Crystal & Symmetry & Method & Result \\
\hline
KMgScH$_{6}$ & #187 & r²SCAN & cell volume V (9 atoms) 91.73 Å³; volume per atom 10.19 Å³ \\
Hg$_{5}$ZnS$_{2}$Te$_{4}$ & #156 & SevenNet-0 (machine-learned potential) & cell volume V 387.9 Å³; number of atoms in the cell 12 \\
Ca$_{4}$N$_{2}$ClI & #166 & r2SCANh+SOC & cell volume V (hexagonal axes) 499.1 Å³; number of formula units Z 3 \\
BaPdSn$_{3}$ & #107 & r²SCAN & cell volume V 273.2 Å³; number of formula units Z 2; volume per atom 27.32 Å³ \\
MgRh$_{6}$Ni & #12 & PBEsol & cell volume V (Z = 2) 215.7 Å³; volume per atom 13.48 Å³ \\
Ti$_{3}$Mo$_{2}$Cu & #164 & r²SCAN & cell volume V (6 atoms) 91.11 Å³; volume per atom 15.18 Å³ \\
Al2Ru & Fm-3m & PET-OMat-S (machine-learned potential) & cell volume V 201.4 Å³; number of atoms in the cell 12 \\
BeCdPb2As4 & C2 & PET-OMAD-S (machine-learned potential) & cell volume V (16 atoms) 415.7 Å³ \\
Sb$_{2}$O$_{2}$S & #58 & PBEsol & cell volume V (Z = 2) 163.4 Å³; volume per atom 16.34 Å³ \\
BaRh3AlP2 & P4/nmm & r²SCAN & cell volume V 252.8 Å³; number of formula units Z 2; volume per atom 18.06 Å³ \\
BaGe2O3 & Imma & PBEsol & cell volume V (Z = 4) 438.1 Å³ \\
CsCl-type RbI & Pm-3m & PBEsol & cell volume V 82.43 Å³; number of formula units Z 1 \\
TaMo$_{3}$S$_{5}$Te$_{3}$ & #6 & rev-vdW-DF2 & cell volume V (Z = 1) 251.5 Å³ \\
MgZnO$_{2}$ & #59 & PET-OMat-S (machine-learned potential) & cell volume V 79.44 Å³; number of formula units Z 2 \\
manganese disulfide (MnS$_{2}$) & #115 & PBE & cell volume V 72.39 Å³; number of atoms in the cell 3 \\
Cd4As2I3 & Pa-3 & HSE06+D3 & cell volume V (72 atoms) 2137 Å³ \\